Computed values

r2SCAN+rVV10 with HSE06 band edges predicts that R-3m RbLaS2(10-14) on P63/mmc BaAgSb(11-20) has a valence band offset (RbLaS2 relative to BaAgSb) of -2.36 eV and a conduction band offset (RbLaS2 relative to BaAgSb) of 0.71 eV.